Calculations on the Vac(Cl)^0 defect in rock-salt lithium chloride (neutral, unpaired electrons: 1) with CCSD(T) embedded in RPA+ (remark: this method missed its lab check) yield a formation energy (against half a free Cl2 molecule) of 5.26 eV. With HSE06 hybrid DFT, we obtain for interstitial O in amorphous Hf2Si2O5N2 (mean over sites, Fermi level at the valence band's top, against O2 molecules) (remark: this method failed its lab check in oxides; a learned potential made the glass) a formation energy (charge +1) of -1.64 eV, a formation energy (charge 0) of -0.82 eV, a formation energy (charge -1) of 1.18 eV and a formation energy (charge -2) of 2.46 eV. With r2SCAN meta-GGA, we obtain for the Ge(Al) defect in amorphous Al2MgO4 (site average at EF = Ev, reservoirs: elemental Ge and fcc Al metal) (remark: the same calculation in HSE06 failed its lab check; a learned potential made the glass) a formation energy (charge +1) of 2.38 eV, a formation energy (charge 0) of 5.47 eV and a formation energy (charge -1) of 7.75 eV. Calculations on substitutional vanadium on the Al site in amorphous Al2O3 (site average, Fermi energy at the valence-band edge, relative to body-centred cubic vanadium and face-centred cubic aluminum) with r2SCAN meta-GGA (remark: the same calculation in HSE06 failed its lab check; a learned potential made the glass) yield a formation energy (charge +2) of -0.17 eV, a formation energy (charge +1) of 0.39 eV, a formation energy (charge 0) of 2.27 eV and a formation energy (charge -1) of 6.20 eV. Calculations on the Hf(Si) defect in amorphous SiO2 (averaged over sites, EF − Ev = 0, reservoirs hcp Hf and elemental Si) with r2SCAN meta-GGA (remark: the same calculation in HSE06 failed its lab check; a learned potential made the glass; only 2 of 6 sites gave a value) yield a formation energy (charge +1) of -0.99 eV. With r2SCAN meta-GGA, we obtain for the Ge(Si) defect in amorphous HfSiO4 (averaged over sites, Fermi energy at the valence band maximum, relative to elemental Ge and Si) (remark: the same calculation in HSE06 failed its lab check; a learned potential made the glass) a formation energy (charge +1) of 3.80 eV, a formation energy (charge 0) of 3.87 eV, a formation energy (charge -1) of 7.99 eV and a formation energy (charge -2) of 10.53 eV. With r2SCAN meta-GGA, we obtain for Bi on Al's site in amorphous HfAl2O5 (mean over sites, Fermi level at the valence band's top, against rhombohedral Bi and fcc Al) (remark: the same calculation in HSE06 failed its lab check; a learned potential made the glass) a formation energy (charge +2) of 4.87 eV, a formation energy (charge +1) of 5.74 eV, a formation energy (charge 0) of 6.59 eV and a formation energy (charge -1) of 10.28 eV. Calculations on the Vac(Cl)^0 defect in fluorite-type strontium dichloride (neutral, unpaired electrons: 1) with CCSD(T) embedded in RPA+ (remark: this method missed its lab check) yield a formation energy (against half a free Cl2 molecule) of 5.10 eV. Calculations on H vacancy in hydrogenated amorphous silicon, with 10% H (mean over sites, Fermi level at the valence band's top, against H2 molecules) with r2SCAN meta-GGA (remark: the same calculation in HSE06 failed its lab check in oxides; a learned potential made the glass) yield a formation energy (charge +1) of -0.01 eV, a formation energy (charge 0) of 0.26 eV and a formation energy (charge -1) of 0.79 eV. With r2SCAN meta-GGA, we obtain for Gd on Hf's site in amorphous HfO2 (mean over sites, Fermi level at the valence band's top, against hcp Gd and hcp Hf) (remark: the same calculation in HSE06 failed its lab check; a learned potential made the glass) a formation energy (charge 0) of 2.64 eV and a formation energy (charge -1) of 3.18 eV. Calculations on the Ge(Al) defect in amorphous Al3NO3 (site average at EF = Ev, reservoirs: elemental Ge and fcc Al metal) with r2SCAN meta-GGA (remark: the same calculation in HSE06 failed its lab check in oxides; a learned potential made the glass) yield a formation energy (charge +1) of 2.51 eV, a formation energy (charge 0) of 5.23 eV and a formation energy (charge -1) of 7.06 eV.